{"compound": "CsNa2SbSe4", "space_group": "I-42m", "system": "+0.8% uniaxial strain along [100]", "method": "PBEsol+D3(BJ)", "electron effective mass m* [mₑ]": 0.38}
{"compound": "MgGeZn2SO3", "space_group": "Pmm2", "method": "TASK", "remark": "doubtful", "electron effective mass m* [mₑ]": 0.68}
{"compound": "Cd3HgZn4Se8", "space_group": "R3m", "method": "r2SCAN", "electron effective mass m* [mₑ]": 0.08}
{"compound": "NASICON-type Na4Zr2Ge3O12", "method": "r2SCAN", "electron effective mass m* [mₑ]": 0.50}
{"compound": "Se2S", "space_group": "P2_1", "method": "rev-vdW-DF2", "electron effective mass m* [mₑ]": 0.38}
{"compound": "Ba3As2O2Se6", "space_group": "P-3m1", "method": "HSE06", "electron effective mass m* [mₑ]": 0.33}
{"compound": "PbB2ZrO6", "space_group": "R-3", "method": "HSE06", "electron effective mass m* [mₑ]": 1.01}
{"compound": "tetragonal SiS2", "space_group": "I-42d", "method": "HSE06", "electron effective mass m* [mₑ]": 0.51}
{"compound": "LiAlSiGeO6", "space_group": "P2", "system": "+0.5% biaxial strain in the (010) plane", "method": "TASK", "electron effective mass m* [mₑ]": 0.61}
{"compound": "Sr2TaNO3", "space_group": "Immm", "method": "BEEF-vdW", "remark": "doubtful", "electron effective mass m* [mₑ]": 0.27}
{"compound": "Li4GeSe4", "space_group": "Cmcm", "method": "r2SCAN", "electron effective mass m* [mₑ]": 0.64}
{"compound": "Ba4Hf3TiO12", "space_group": "Amm2", "method": "r2SCAN", "electron effective mass m* [mₑ]": 2.30}
{"compound": "RbLiH2Br2Cl2", "space_group": "C2", "system": "-2.4% uniaxial strain along [010]", "method": "r2SCAN", "electron effective mass m* [mₑ]": 0.44}
{"compound": "CaZn2O3", "space_group": "Pmmn", "method": "vdW-DF3-opt1", "electron effective mass m* [mₑ]": 0.29}
{"compound": "C21H15F2NO", "space_group": "P21", "method": "r2SCAN+rVV10", "electron effective mass m* [mₑ]": 17.00}
{"compound": "C8H6N2O2Se4", "space_group": "P-1", "method": "HSE06+D3(BJ)", "remark": "doubtful", "electron effective mass m* [mₑ]": 0.72}